Simulation summary

orthorhombic Ba-Ca-Rh-In compound BaCaRh2In4 (#38) / r2SCAN / Ba-5d N(E_F) per eV per Ba atom 0.34 / Ca-3d N(E_F) per eV per Ca atom 0.25 / Rh-4d N(E_F) per eV per Rh atom 0.45 / In-5s N(E_F) per eV per In atom 0.051 / In-5p N(E_F) per eV per In atom 0.42
Y5Ni2Au (I4/mcm) / r2SCAN / average volume of yttrium atoms by Bader partitioning 18.8 Å³ / average volume of nickel atoms by Bader partitioning 26.9 Å³ / average volume of gold atoms by Bader partitioning 39.9 Å³